Calculated properties

Fe2Co2Pd (I4mm); EAM (force field) (remark: doubtful: it relaxed to a cell whose proportions differ from the given one's by over 8%); unit-cell volume 119.8 Å³; number of atoms in the cell 10
In6P5As (P3m1); PBE+D3; unit-cell volume (Z = 1) 319.5 Å³
Ba2AuBi (Fm-3m); optB86b-vdW; unit-cell volume (Z = 4) 562.4 Å³; volume per atom 35.15 Å³
Sr2CuSi3 (Fmmm); DFT-r2SCAN; unit-cell volume 1085 Å³; number of formula units Z 8